crystal, space group, functional, resistivity–mean free path product along the worst axis [×10⁻¹⁶ Ω m²]
Zr2RhIr, Cmcm, r2SCAN meta-GGA, 43.6